SnO [Pmn2₁] by r2SCAN+rVV10 -> in-plane electron effective mass 0.32 m₀, me* (DOS) 0.68 m₀, NC (300 K) 1.4e+19 cm^-3, gap to the next-higher conduction band 1.33 eV, hole effective mass 0.81 m₀, effective hole mass in the layer plane 1.3 m₀
IrNbS₄ [Pmn2₁] by r2SCAN+rVV10 -> in-plane electron effective mass 0.85 m₀, me* (DOS) 2.5 m₀, NC (300 K) 9.7e+19 cm^-3, gap to the next-higher conduction band 0.00 eV, hole effective mass 1.9 m₀, effective hole mass in the layer plane 1.4 m₀
NiN2S2 [C2/m] by r2SCAN+rVV10 -> in-plane electron effective mass 0.64 m₀, me* (DOS) 6.3 m₀, NC (300 K) 4e+20 cm^-3, gap to the next-higher conduction band 0.43 eV, hole effective mass 1.1 m₀, effective hole mass in the layer plane 0.76 m₀
C₂₆H₃₆N₄O₈Zn [P1̄] by r2SCAN+rVV10 -> in-plane electron effective mass 18 m₀, me* (DOS) 10 m₀, NC (300 K) 8.5e+20 cm^-3, gap to the next-higher conduction band 0.28 eV, hole effective mass 3.3 m₀, effective hole mass in the layer plane 2.5 m₀
TiPt₂S₆ [C2/m] by r2SCAN+rVV10 -> in-plane electron effective mass 0.49 m₀, me* (DOS) 2.3 m₀, NC (300 K) 8.7e+19 cm^-3, gap to the next-higher conduction band 0.34 eV, hole effective mass 1.4 m₀, effective hole mass in the layer plane 1.1 m₀
InGeF5 [C2/m] by r2SCAN+rVV10 -> in-plane electron effective mass 0.82 m₀, me* (DOS) 0.86 m₀, NC (300 K) 2e+19 cm^-3, gap to the next-higher conduction band 1.79 eV, hole effective mass 1.8 m₀, effective hole mass in the layer plane 1.3 m₀
Pb₂CaO₂Br₂ [C2/m] by r2SCAN+rVV10 -> in-plane electron effective mass 0.38 m₀, me* (DOS) 0.76 m₀, NC (300 K) 1.7e+19 cm^-3, gap to the next-higher conduction band 0.37 eV, hole effective mass 3.0 m₀, effective hole mass in the layer plane 4.7 m₀
NpAgBr₄ [P2/m] by r2SCAN+rVV10 -> in-plane electron effective mass 9.4 m₀, me* (DOS) 7.5 m₀, NC (300 K) 5.1e+20 cm^-3, energy of the next same-spin conduction band above the lowest conduction band 0.01 eV, energy distance to the bottom of the conduction band of opposite spin 0.80 eV, hole effective mass 2.1 m₀
InSbI₄ [C2/m] by r2SCAN+rVV10 -> in-plane electron effective mass 0.36 m₀, me* (DOS) 1.1 m₀, NC (300 K) 2.8e+19 cm^-3, gap to the next-higher conduction band 0.35 eV, hole effective mass 0.88 m₀, effective hole mass in the layer plane 0.75 m₀
Y₂OBr₃ [C2/m] by r2SCAN+rVV10 -> in-plane electron effective mass 1.8 m₀, me* (DOS) 2.6 m₀, NC (300 K) 1e+20 cm^-3, gap to the next-higher conduction band 0.54 eV, hole effective mass 13 m₀, effective hole mass in the layer plane 9.3 m₀
C4H12AlLi [P21/c] by r2SCAN+rVV10 -> in-plane electron effective mass 0.58 m₀, me* (DOS) 0.56 m₀, NC (300 K) 1.1e+19 cm^-3, gap to the next-higher conduction band 0.90 eV, hole effective mass 22 m₀, effective hole mass in the layer plane 21 m₀
Sn₂ZrCl₈ [C2/m] by r2SCAN+rVV10 -> in-plane electron effective mass 1.7 m₀, me* (DOS) 2.5 m₀, NC (300 K) 1e+20 cm^-3, gap to the next-higher conduction band 0.43 eV, hole effective mass 1.3 m₀, effective hole mass in the layer plane 1.4 m₀
C₅H₆NO₇V₃ [P2₁] by r2SCAN+rVV10 -> in-plane electron effective mass 35 m₀, me* (DOS) 18 m₀, NC (300 K) 2e+21 cm^-3, energy of the next same-spin conduction band above the lowest conduction band 0.00 eV, effective hole mass in the layer plane 38 m₀, hole DOS effective mass 12 m₀
C15H10O6Zn [P2/c] by r2SCAN+rVV10 -> in-plane electron effective mass 13 m₀, me* (DOS) 9.1 m₀, NC (300 K) 6.9e+20 cm^-3, gap to the next-higher conduction band 0.03 eV, hole effective mass 7.7 m₀, effective hole mass in the layer plane 13 m₀
Y₂NICl₂ [C2/m] by r2SCAN+rVV10 -> in-plane electron effective mass 1.6 m₀, me* (DOS) 4.7 m₀, NC (300 K) 2.6e+20 cm^-3, gap to the next-higher conduction band 1.15 eV, hole effective mass 3.2 m₀, effective hole mass in the layer plane 2.2 m₀
MoMgO₄ [C2/c] by r2SCAN+rVV10 -> in-plane electron effective mass 2.5 m₀, me* (DOS) 2.7 m₀, NC (300 K) 1.1e+20 cm^-3, gap to the next-higher conduction band 0.36 eV, hole effective mass 1.6 m₀, effective hole mass in the layer plane 1.1 m₀
VMn₂Cl₆ [C2/m] by r2SCAN+U+rVV10 -> in-plane electron effective mass 1.5 m₀, me* (DOS) 4.9 m₀, NC (300 K) 2.8e+20 cm^-3, energy of the next same-spin conduction band above the lowest conduction band 0.21 eV, hole effective mass 9.1 m₀, effective hole mass in the layer plane 6.1 m₀
RbO₂F₂ [P1̄] by r2SCAN+rVV10 -> in-plane electron effective mass 37 m₀, me* (DOS) 23 m₀, NC (300 K) 2.8e+21 cm^-3, energy of the next same-spin conduction band above the lowest conduction band 0.65 eV, hole effective mass 9.7 m₀, effective hole mass in the layer plane 9.9 m₀
Cr₂O₅ [Pmmn] by r2SCAN+U+rVV10 -> in-plane electron effective mass 4.4 m₀, me* (DOS) 10 m₀, NC (300 K) 7.9e+20 cm^-3, energy of the next same-spin conduction band above the lowest conduction band 0.00 eV, hole effective mass 11 m₀, effective hole mass in the layer plane 7.1 m₀
CsPCl₄ [C2/m] by r2SCAN+rVV10 -> in-plane electron effective mass 1.6 m₀, me* (DOS) 2.6 m₀, NC (300 K) 1.1e+20 cm^-3, gap to the next-higher conduction band 0.05 eV, hole effective mass 5.4 m₀, effective hole mass in the layer plane 6.7 m₀